Computed values

Within r2SCAN, Ba1 Cs3 O8 P2 (C2/m) is found to have a formation enthalpy of -2.5 eV/atom.
CdZn3S3Te (P3m1) was studied in PBEsol+D3(BJ) (remark: doubtful: it includes the strain energy of another functional's geometry), where its formation enthalpy equals -0.6 eV/atom.
K1 P6 Rb1 (P4/nbm) was studied in PBEsol, where its formation enthalpy equals 0.2 eV/atom.
BaV2O5(SeO3) (Pnma) was studied in rev-vdW-DF2, where its formation enthalpy equals -2.3 eV/atom.
Within PBEsol, Au5 Cu4 Ge2 Sb1 (P3m1) is found to have a formation enthalpy of 0.1 eV/atom.
Within LDA, Al1 Cd1 Cu1 Te3 (Cm) (remark: doubtful: it includes the strain energy of another functional's geometry) is found to have a formation enthalpy of -0.3 eV/atom.
Within PET-MAD-S 1.6 (machine-learned potential), Au1 C2 Cs1 (P42/mmc) is found to have a formation enthalpy of 0.1 eV/atom.
Experimentally, Cs1 H1 O1 (Cmcm) has a formation enthalpy of -1.438 eV/atom (298.15 K). Within HSE06+D3, Cs1 H1 O1 (Cmc21) is found to have a formation enthalpy of -1.4 eV/atom.
Within GAM, Mg2HfTiAg8 (Immm) is found to have a formation enthalpy of 0.1 eV/atom.
Ge2 Hf1 (P6/mmm) was studied in PBEsol, where its formation enthalpy equals 0.0 eV/atom.
Within r2SCAN, B1 Gd1 Ni3 Zn1 (P6/mmm) is found to have a formation enthalpy of -0.5 eV/atom.
LuSBr (Pmmn) was studied in r2SCAN+rVV10, where its formation enthalpy equals -2.2 eV/atom.
Within r2SCAN, Au1 Ca2 Sr3 (Immm) is found to have a formation enthalpy of -0.3 eV/atom.
Within r2SCAN, Co3 Ga1 Ge2 (P6/mmm) is found to have a formation enthalpy of -0.1 eV/atom.
CaLaPTe (R3m) was studied in SevenNet-0 (machine-learned potential), where its formation enthalpy equals -1.6 eV/atom.
C2 Hf1 Ti1 (Pmmn) was studied in r2SCAN, where its formation enthalpy equals -1.0 eV/atom.